DFT results

## Cr (110)/TiO2-terminated SrTiO3 (001) interface
r2SCAN+rVV10 results
remark: this method failed a lab check: a work of adhesion's change between two substrates
work of separation: 1.91 J/m²
work of adhesion (at most twice the metal's surface energy): 1.91 J/m²
contact angle: 113 degrees

## LaRh3Sn2 (Imma)
DFT (r2SCAN) results
interband ε2 (0.5 eV): 74
interband ε2 (0.75 eV): 53
interband ε2 (1 eV): 38
interband ε2 (1.25 eV): 32
interband ε2 (1.5 eV): 25
interband ε2 (2 eV): 17